With PBEsol+DMFT, we obtain for WVS4 (#8) a linear specific heat coefficient γ of 7.464 mJ/(mol K²).

Calculations on K<sub>4</sub>Re<sub>2</sub>OCl<sub>10</sub> (I4/mmm) with r²SCAN+rVV10 yield a Cv (T = 50 K) of 150 J/(mol K), a Cv (T = 100 K) of 270 J/(mol K), a Cv (T = 200 K) of 362 J/(mol K), a Cv (T = 298 K) of 391 J/(mol K), a Cv (T = 600 K) of 415 J/(mol K) and a Cv (T = 1000 K) of 420 J/(mol K).

With DFT-r2SCAN, we obtain for Sc<sub>4</sub>ZnC<sub>2</sub>Bi (P-6m2) an energy above the hull (EAH) of 80 meV atom⁻¹, a cohesive energy (E<sub>coh</sub>) of 4.99 eV/atom, a density of states at the Fermi level of 0.43 per eV per atom, an unenhanced Sommerfeld coefficient γ of 8.08 mJ/(mol K²), a theoretical density of 5.54 g cm⁻³ and a formation energy with SOC of -0.600 eV/atom.

With DFT-r2SCAN, we obtain for TiGaSb (P4/nmm) an energy above the hull (EAH) of 127 meV atom⁻¹, a cohesive energy (E<sub>coh</sub>) of 3.70 eV/atom, a density of states at the Fermi level of 0.71 per eV per atom, an unenhanced Sommerfeld coefficient γ of 5.01 mJ/(mol K²), a theoretical density of 6.88 g cm⁻³ and a formation energy with SOC of -0.344 eV/atom.

With PET-OMAD-S (machine-learned potential), we obtain for GaB3N4 (Cm) an isotropically averaged linear thermal expansion coefficient (TEC) at 300 K of 3.048 ppm/K, a mean Gruneisen parameter ⟨γ⟩ (300 K) of 0.999, a heat capacity at constant pressure (300 K) of 94.56 J/(mol K) and an entropy S at T = 298.15 K of 57.920 J/(mol K).

Calculations on Ta<sub>2</sub>Ni<sub>12</sub>AlGa (I4/mmm) with PBEsol+DMFT yield a linear specific heat coefficient γ of 6.43 mJ/(mol K²).

With r²SCAN+rVV10, we obtain for ordered Sn<sub>0.2</sub>Ge<sub>0.8</sub>Te (Immm) an energy above the hull (EAH) of 51 meV atom⁻¹, a cohesive energy (E<sub>coh</sub>) of 3.28 eV/atom, a density of states at the Fermi level of 0.007 per eV per atom, an unenhanced Sommerfeld coefficient γ of 0.032 mJ/(mol K²), a theoretical density of 6.37 g cm⁻³ and a formation energy with SOC of -0.053 eV/atom.

With DFT-r2SCAN, we obtain for Zn<sub>13</sub>Al<sub>3</sub> (Amm2) an energy above the hull (EAH) of 49 meV atom⁻¹, a cohesive energy (E<sub>coh</sub>) of 1.82 eV/atom, a density of states at the Fermi level of 0.27 per eV per atom, an unenhanced Sommerfeld coefficient γ of 10.4 mJ/(mol K²) and a theoretical density of 6.53 g cm⁻³.

With DFT-r2SCAN, we obtain for LaMn2Si2 (Imma) an energy above the hull (EAH) of 122 meV atom⁻¹, a cohesive energy (E<sub>coh</sub>) of 4.45 eV/atom, a density of states at the Fermi level of 0.37 per eV per atom, an unenhanced Sommerfeld coefficient γ of 4.40 mJ/(mol K²) and a theoretical density of 5.39 g cm⁻³.

Calculations on Sr<sub>2</sub>RhN<sub>2</sub> (I4/mmm) with DFT-r2SCAN yield an energy above the hull (EAH) of 62 meV atom⁻¹, a cohesive energy (E<sub>coh</sub>) of 4.33 eV/atom, a density of states at the Fermi level of 0.61 per eV per atom, an unenhanced Sommerfeld coefficient γ of 7.20 mJ/(mol K²) and a theoretical density of 5.36 g cm⁻³.

With PBEsol+DMFT, we obtain for PtNi2Ge4 (R-3m) a linear specific heat coefficient γ of 6.034 mJ/(mol K²).

Calculations on B<sub>2</sub>AsBi (P-4m2) with DFT-PBEsol yield an entropy S at T = 298.15 K of 85.24 J/(mol K).

Calculations on Al<sub>2</sub>GeTe (I-42d) with r²SCAN+rVV10, quasi-harmonic to first order, at constant pressure, with the electrons' part, if any yield a C<sub>p</sub>(300 K) from r2SCAN of 90.8 J/(mol K).

With DFT-r2SCAN, we obtain for LaMg2InSi (I4mm) an energy above the hull (EAH) of 43 meV atom⁻¹, a cohesive energy (E<sub>coh</sub>) of 3.33 eV/atom, a density of states at the Fermi level of 0.45 per eV per atom, an unenhanced Sommerfeld coefficient γ of 5.35 mJ/(mol K²) and a theoretical density of 4.57 g cm⁻³.

Calculations on Y<sub>3</sub>Pt<sub>4</sub>Si<sub>2</sub> (C2/m) with DFT-r2SCAN yield an energy above the hull (EAH) of 32 meV atom⁻¹, a cohesive energy (E<sub>coh</sub>) of 6.21 eV/atom, a density of states at the Fermi level of 0.43 per eV per atom, an unenhanced Sommerfeld coefficient γ of 9.09 mJ/(mol K²), a theoretical density of 10.53 g cm⁻³ and a formation energy with SOC of -1.259 eV/atom.

Calculations on LuNiB<sub>4</sub> (Pbam) with DFT-r2SCAN yield an energy above the hull (EAH) of 0.0 meV atom⁻¹, a cohesive energy (E<sub>coh</sub>) of 6.22 eV/atom, a density of states at the Fermi level of 0.29 per eV per atom, an unenhanced Sommerfeld coefficient γ of 4.14 mJ/(mol K²) and a theoretical density of 8.34 g cm⁻³.

Calculations on In<sub>2</sub>SbTe (P4/mmm) with a learned potential, harmonic, at constant volume, without any electrons' part, on a structure that the potential relaxed and DFT didn't yield a harmonic heat capacity at 298 K by a learned potential of 98.0 J/(mol K).

With PBEsol+DMFT, we obtain for the (11-20) surface of IrCo2Pt (R-3m) (5.3 Å film) a linear specific heat coefficient γ of 83.52 mJ/(mol K²).

With DFT-r2SCAN, we obtain for Y<sub>4</sub>GeAs<sub>2</sub>S (P2/m) an energy above the hull (EAH) of 14 meV atom⁻¹, a cohesive energy (E<sub>coh</sub>) of 5.39 eV/atom, a density of states at the Fermi level of 0.12 per eV per atom, an unenhanced Sommerfeld coefficient γ of 2.16 mJ/(mol K²) and a theoretical density of 5.25 g cm⁻³.

With DFT-PBEsol, we obtain for WMoPt2 (P4/mmm) an entropy S at T = 298.15 K of 149.60 J/(mol K).

With PBEsol+DMFT, we obtain for V2CoSi2 (Immm) a linear specific heat coefficient γ of 12.325 mJ/(mol K²).

Calculations on TaSbO<sub>5</sub> (C2/c) with DFT-r2SCAN yield a Cv (T = 50 K) of 17.5 J/(mol K), a Cv (T = 100 K) of 51.1 J/(mol K), a Cv (T = 200 K) of 100.1 J/(mol K), a Cv (T = 298 K) of 127.4 J/(mol K), a Cv (T = 600 K) of 158.2 J/(mol K) and a Cv (T = 1000 K) of 168.0 J/(mol K).

Calculations on Fe2B (C2/m) with PBEsol+DMFT yield a linear specific heat coefficient γ of 55.41 mJ/(mol K²). Experiment gives Fe2B (I4/mcm) a Sommerfeld coefficient of 10.641 mJ/(mol K²).

With PBEsol+DMFT, we obtain for 1T-vanadium ditelluride (VTe2) ((0001) plane strained biaxially by -3%) a linear specific heat coefficient γ of 15.321 mJ/(mol K²).

With r²SCAN+rVV10, harmonic, we obtain for alpha-beryllium chloride (BeCl2) (Ibam) an edge wavenumber ratio ν<sub>high</sub>/ν<sub>low</sub> for the first gap in the r2SCAN lattice vibration spectrum (1 in the absence of a gap) of 1.25, a vibrational zero-point energy at the r²SCAN level of 54.7 meV atom⁻¹ and a S<sub>vib</sub>(298 K, r2SCAN) of 79.5 J/(mol K). In experiments on it, the standard entropy is 82.7 J/(mol K) (orthorhombic, 298 K).

With DFT-r2SCAN, we obtain for La2MgCu4Zn3 (P-4m2) an energy above the hull (EAH) of 67 meV atom⁻¹, a cohesive energy (E<sub>coh</sub>) of 3.16 eV/atom, a density of states at the Fermi level of 0.71 per eV per atom, an unenhanced Sommerfeld coefficient γ of 16.7 mJ/(mol K²) and a theoretical density of 6.63 g cm⁻³.

With r²SCAN+rVV10, we obtain for Ge–As–Te–Se glass (28 at.% Ge, 29 at.% As, 23 at.% Te and 20 at.% Se) (remark: a learned potential made the glass) a vibrational entropy at 300 K of 4.97 k_B per atom and a phonon zero-point energy of 25.8 meV atom⁻¹.

Calculations on AlGeO3 (P-31m) with r²SCAN, harmonic yield an edge wavenumber ratio ν<sub>high</sub>/ν<sub>low</sub> for the first gap in the r2SCAN lattice vibration spectrum (1 in the absence of a gap) of 1.09, a vibrational zero-point energy at the r²SCAN level of 84.7 meV atom⁻¹ and a S<sub>vib</sub>(298 K, r2SCAN) of 67.0 J/(mol K).

Calculations on Ba6Au3P (P21/c) with DFT-r2SCAN yield an energy above the hull (EAH) of 61 meV atom⁻¹, a cohesive energy (E<sub>coh</sub>) of 3.33 eV/atom, a density of states at the Fermi level of 0.64 per eV per atom, an unenhanced Sommerfeld coefficient γ of 15.0 mJ/(mol K²), a theoretical density of 5.77 g cm⁻³ and a formation energy with SOC of -0.737 eV/atom.

With DFT-r2SCAN, we obtain for Hf<sub>3</sub>Sb (I-4) an energy above the hull (EAH) of 0.0 meV atom⁻¹, a cohesive energy (E<sub>coh</sub>) of 5.85 eV/atom, a density of states at the Fermi level of 0.55 per eV per atom, an unenhanced Sommerfeld coefficient γ of 5.16 mJ/(mol K²), a theoretical density of 12.28 g cm⁻³ and a formation energy with SOC of -0.440 eV/atom. Measurements on it find a density of 12.37 g/cm³ (Fe3P type, X-ray density, X-ray powder diffraction).

With DFT-r2SCAN, we obtain for MgMoO<sub>4</sub>·H<sub>2</sub>O (P-1) a phonon entropy at 50 K of 10.8 J/(mol K), a phonon entropy at 100 K of 38.7 J/(mol K), a phonon entropy at 200 K of 101.7 J/(mol K), a phonon entropy at 298 K of 154.8 J/(mol K), a phonon entropy at 600 K of 270.9 J/(mol K) and a phonon entropy at 1000 K of 369.9 J/(mol K).

With DFT-PBEsol, we obtain for MgAs<sub>2</sub> (I4<sub>1</sub>22) an isotropically averaged linear thermal expansion coefficient (TEC) at 300 K of 5.514 ppm/K, a mean Gruneisen parameter ⟨γ⟩ (300 K) of 0.406, a heat capacity at constant pressure (300 K) of 69.90 J/(mol K) and an entropy S at T = 298.15 K of 102.15 J/(mol K).